Simulation summary

Crystal; Symmetry; Theory; Result
La3Ge; I4/mmm, tetragonal; GGA-PBEsol; cell volume (8 atoms) 220.4 Å³
Zn2SnGeO6; R3; SevenNet-l3i5+D3(BJ) (machine-learned potential); "cell volume (hexagonal axes) 319.5 Å³; number of formula units Z 3"
Cu2HgSnTe2S2; C2, monoclinic; r2SCAN+rVV10; "cell volume 401.4 Å³; number of atoms in the cell 16"
LiFeF6; R-3; PET-OMat-S (machine-learned potential); "cell volume (hexagonal axes) 361.3 Å³; number of atoms in the cell 24; volume per atom 15.06 Å³"
GaAl6N7; R3m, rhombohedral; SevenNet-l3i5+D3(BJ) (machine-learned potential); cell volume (hexagonal axes, Z = 3) 444.5 Å³
yttrium orthovanadate; I41/amd, tetragonal; PET-MAD-S 1.6 (machine-learned potential); "cell volume (Z = 4) 320.2 Å³; volume per atom 13.34 Å³"
Zn2Cd3Te5; I-4m2; GGA-PBEsol; "cell volume 631.4 Å³; number of formula units Z 2"
MnFe5Co2; I4/mmm; MEAM (force field); "cell volume (16 atoms) 187.1 Å³; volume per atom 11.69 Å³"